First-principles data

[r²SCAN] tetragonal ZrTi₂AuN (P4/mmm, tetragonal): volume scaling exponent of the magnetic moment = 1.52, bulk modulus = 181 GPa
[r²SCAN] monoclinic Cu₂VO₃(PO₄) (Cm, monoclinic): volume scaling exponent of the magnetic moment = 0.00, bulk modulus = 49.0 GPa
[r²SCAN] tetragonal VCr₃Ir₄ (I4/mmm, tetragonal): volume scaling exponent of the magnetic moment = 1.64, bulk modulus = 237 GPa
[r²SCAN] tetragonal Sr₂CrPt₄Ge₃ (P4̄m2, tetragonal): volume scaling exponent of the magnetic moment = 0.43, bulk modulus = 107 GPa
[r²SCAN] monoclinic LaY₄Sc (C2/m, monoclinic): volume scaling exponent of the magnetic moment = 1.89, bulk modulus = 35.9 GPa
[r²SCAN] HfFeCo4 (F-43m): volume scaling exponent of the magnetic moment = 0.78, bulk modulus = 187 GPa
[r²SCAN] monoclinic Zr₄CoNiP₂ (Pm, monoclinic): volume scaling exponent of the magnetic moment = 5.60, bulk modulus = 154 GPa
[r²SCAN] tetragonal Sr₂MgOsO₆ (I4/m, tetragonal): volume scaling exponent of the magnetic moment = 0.04, bulk modulus = 145 GPa